First-principles data

- Sr2RuGa (R3m, No. 160), (0001) biaxial strain, ε∥ = +1.5%, ε⊥ = 0: PBEsol+DMFT max. long-lived d moment (PM state) 0.115 Bohr magnetons, max. d-shell μ_inst 1.387 Bohr magnetons, ratio of the quasiparticle effective mass to the band mass 1.096
- SnNiIn2 (P3m1, No. 156): PET-OMat-S (machine-learned potential) GH 3.05 GPa, Hill Young's modulus EH 8.94 GPa, elastic tensor component C11 40.31 GPa, elastic tensor component C12 38.41 GPa, elastic tensor component C13 43.24 GPa, elastic tensor component C33 76.12 GPa
- Y7InO12 (Pm, No. 6): PBEsol lowest optical phonon frequency at Γ (imaginary shown as negative) -59.93 1/cm, average ε∞ 4.989, isotropically averaged refractive index n(λ → ∞) 2.234
- B-type yttrium sesquioxide, spin-restricted: r2SCAN density 5.45 g/cm3, cohesive energy 7.19 eV atom⁻¹ [experimental value: Y2O3 (Ia-3): cohesive energy 7.257 eV per atom (heats of formation); Y2O3 (monoclinic, C2/m): density 5.41 g/cm³ (theoretical (X-ray) density)]
- Na5Gd4Si4O16F (I-4, No. 82): r2SCAN and HSE06 highest infrared-active longitudinal optical mode frequency 1036 1/cm
- Rb2TlSb (P21/m, No. 11): r2SCAN+rVV10 cell volume per atom 43.1 Å3/atom
- orthorhombic copper germanium selenide, dilute B incorporated on the Se sublattice (B_Se): r2SCAN solution energy at the solubility limit 1.99 eV, ΔV -22.8 Å³ per solute atom
- Ba4SiI3 (P2/c, No. 13): r2SCAN+rVV10 mean Bader basin volume V_Bader of Ba 31.8 Å3, mean Bader basin volume V_Bader of Si 52.7 Å3, mean Bader basin volume V_Bader of I 53.7 Å3